Task: estimate the r2SCAN+rVV10 with HSE06 band edges result for F-43m SiC(110) on P42/mnm TiO2(100), fit 3.
Answer: valence-band offset (film minus the substrate) 1.20 eV and conduction-band offset (film minus the substrate) 0.0470 eV

Task: estimate the r2SCAN+rVV10 with HSE06 band edges result for I41/a BaAu2O4(100) on P-62m NaO(0001).
Answer: valence-band offset (film minus the substrate) -0.18 eV and conduction-band offset (film minus the substrate) -1.15 eV

Q: What does r2SCAN+rVV10 with HSE06 band edges give for a ScAuSn(110) [F-43m]/AgAlSe2(101) [I-42d] heterostructure?
A: The valence-band offset (film minus the substrate) is 1.62 eV and the conduction-band offset (film minus the substrate) is -0.53 eV.

Task: estimate the r2SCAN+rVV10 with HSE06 band edges result for a SrHCl(001) [P4/nmm]/InSb(100) [F-43m] heterostructure.
Answer: valence-band offset (film minus the substrate) -2.52 eV and conduction-band offset (film minus the substrate) 2.43 eV

Q: What does r2SCAN+rVV10 with HSE06 band edges give for an Ag3PS4(010) [Pmn21]/Ag2BaS2(0001) [P-3m1] heterostructure?
A: The valence-band offset (film minus the substrate) is 0.03 eV and the conduction-band offset (film minus the substrate) is 0.34 eV.

Task: estimate the r2SCAN+rVV10 with HSE06 band edges result for an InSb(110) [F-43m]/BaZnOS(110) [Cmcm] heterostructure.
Answer: valence-band offset (film minus the substrate) 1.22 eV and conduction-band offset (film minus the substrate) -2.07 eV

Q: What does r2SCAN+rVV10 with HSE06 band edges give for a Cu2ZnGeS4(110) [I-42m]/Cu3NbS4(110) [P-43m] heterostructure, lattice match 3?
A: The valence-band offset (film minus the substrate) is 0.653 eV and the conduction-band offset (film minus the substrate) is -0.264 eV.

Task: estimate the r2SCAN+rVV10 result for an AlInP2(100) [P-4m2] [zincblende (110)]/CuInSe2(110) [I-42d] heterostructure (remark: not checked against measurements).
Answer: valence-band offset (film minus the substrate) -0.65 eV and conduction-band offset (film minus the substrate) 1.14 eV

Task: estimate the r2SCAN+rVV10 with HSE06 band edges result for a K2Se3(010) [Cmc21]/Bi2TeO6(010) [Cmce] heterostructure.
Answer: valence-band offset (film minus the substrate) 1.44 eV and conduction-band offset (film minus the substrate) -0.0448 eV

Q: What does r2SCAN+rVV10 with HSE06 band edges give for a CaI2(0001) [P-3m1]/NaYS2(0001) [R-3m] heterostructure?
A: The valence-band offset (film minus the substrate) is -2.79 eV and the conduction-band offset (film minus the substrate) is -1.70 eV.

Q: What does r2SCAN+rVV10 with HSE06 band edges give for a ZnO(0001)A [P63mc]/Ag2SiS3(10-1) [P21/c] heterostructure?
A: The valence-band offset (film minus the substrate) is -1.13 eV and the conduction-band offset (film minus the substrate) is -1.12 eV.

Task: estimate the r2SCAN+rVV10 with HSE06 band edges result for a BN(100) [F-43m]/CaZnF4(001) [I41/a] heterostructure.
Answer: valence-band offset (film minus the substrate) 2.55 eV and conduction-band offset (film minus the substrate) 0.52 eV